First-principles data

Compound, Space group, Functional, Result
TmSc2Cu, "Pnma, no. 62", DFT-r2SCAN, main component V_zz of the EFG tensor at Sc 1.95 ×10²¹ V/m²; asymmetry parameter of the electric field gradient at Sc 0.68; magnitude of the Sc quadrupole coupling constant 10.4 MHz; position of the highest-frequency peak in the scandium NQR spectrum 2.11 MHz; main component V_zz of the EFG tensor at Cu 3.40 ×10²¹ V/m²; asymmetry parameter of the electric field gradient at Cu 0.21
Tc2Al, I4/mmm, DFT-r2SCAN, main component V_zz of the EFG tensor at Tc 0.61 ×10²¹ V/m²; asymmetry parameter of the electric field gradient at Tc 0.00; magnitude of the Tc quadrupole coupling constant 1.91 MHz; position of the highest-frequency peak in the technetium NQR spectrum 0.319 MHz; main component V_zz of the EFG tensor at Al -0.57 ×10²¹ V/m²; asymmetry parameter of the electric field gradient at Al 0.00
Sc2AgAl2, "P4/mbm, no. 127", DFT-r2SCAN, main component V_zz of the EFG tensor at Sc -2.94 ×10²¹ V/m²; asymmetry parameter of the electric field gradient at Sc 0.27; magnitude of the Sc quadrupole coupling constant 15.7 MHz; position of the highest-frequency peak in the scandium NQR spectrum 3.33 MHz; main component V_zz of the EFG tensor at Ag 2.88 ×10²¹ V/m²; asymmetry parameter of the electric field gradient at Ag 0.00
KCu4Se3, "P4/mmm, no. 123", DFT-r2SCAN, main component V_zz of the EFG tensor at K -0.52 ×10²¹ V/m²; asymmetry parameter of the electric field gradient at K 0.00; magnitude of the K quadrupole coupling constant 0.765 MHz; position of the highest-frequency peak in the potassium NQR spectrum 0.382 MHz; main component V_zz of the EFG tensor at Cu -3.24 ×10²¹ V/m²; asymmetry parameter of the electric field gradient at Cu 0.17
Ti4AlCN2, "P6_3/mmc, no. 194", DFT-r2SCAN, main component V_zz of the EFG tensor at N 0.08 ×10²¹ V/m²; asymmetry parameter of the electric field gradient at N 0.00; magnitude of the N quadrupole coupling constant 0.039 MHz; position of the highest-frequency peak in the nitrogen NQR spectrum 0.029 MHz
NaCo5S8, C2/m, DFT-r2SCAN, main component V_zz of the EFG tensor at Na -0.73 ×10²¹ V/m²; asymmetry parameter of the electric field gradient at Na 0.57; magnitude of the Na quadrupole coupling constant 1.84 MHz; position of the highest-frequency peak in the sodium NQR spectrum 0.969 MHz
LiBa2IO6, Fm-3m, DFT-r2SCAN, main component V_zz of the EFG tensor at Li 0.00 ×10²¹ V/m²; main component V_zz of the EFG tensor at Ba 0.00 ×10²¹ V/m²; main component V_zz of the EFG tensor at I 0.00 ×10²¹ V/m²; main component V_zz of the EFG tensor at O 13.9 ×10²¹ V/m²; asymmetry parameter of the electric field gradient at O 0.00; magnitude of the O quadrupole coupling constant 8.60 MHz
TaNb8, "I4/mmm, no. 139", DFT-r2SCAN, main component V_zz of the EFG tensor at Ta -1.92 ×10²¹ V/m²; asymmetry parameter of the electric field gradient at Ta 0.00; magnitude of the Ta quadrupole coupling constant 147 MHz; position of the highest-frequency peak in the tantalum NQR spectrum 31.5 MHz
Mn3Rh4Ga, "I4/mmm, no. 139", DFT-r2SCAN, main component V_zz of the EFG tensor at Rh -1.29 ×10²¹ V/m²; asymmetry parameter of the electric field gradient at Rh 0.79; main component V_zz of the EFG tensor at Ga 0.38 ×10²¹ V/m²; asymmetry parameter of the electric field gradient at Ga 0.29; magnitude of the Ga quadrupole coupling constant 1.56 MHz; position of the highest-frequency peak in the gallium NQR spectrum 0.789 MHz
Ca2ZrTiAs4, "P2/m, no. 10", DFT-r2SCAN, main component V_zz of the EFG tensor at Zr -2.39 ×10²¹ V/m²; asymmetry parameter of the electric field gradient at Zr 0.16; magnitude of the Zr quadrupole coupling constant 10.2 MHz; position of the highest-frequency peak in the zirconium NQR spectrum 3.04 MHz; main component V_zz of the EFG tensor at Ti -1.24 ×10²¹ V/m²; asymmetry parameter of the electric field gradient at Ti 0.03
ScPaGe2O8, "I-4m2, no. 119", DFT-r2SCAN, main component V_zz of the EFG tensor at Sc 3.13 ×10²¹ V/m²; asymmetry parameter of the electric field gradient at Sc 0.00; magnitude of the Sc quadrupole coupling constant 16.7 MHz; position of the highest-frequency peak in the scandium NQR spectrum 3.57 MHz; main component V_zz of the EFG tensor at Pa 19.5 ×10²¹ V/m²; asymmetry parameter of the electric field gradient at Pa 0.00
TbRuAsO, P4/nmm, DFT-r2SCAN, main component V_zz of the EFG tensor at Ru 4.78 ×10²¹ V/m²; asymmetry parameter of the electric field gradient at Ru 0.00; magnitude of the Ru quadrupole coupling constant 53.2 MHz; position of the highest-frequency peak in the ruthenium NQR spectrum 16.0 MHz; main component V_zz of the EFG tensor at As -6.40 ×10²¹ V/m²; asymmetry parameter of the electric field gradient at As 0.00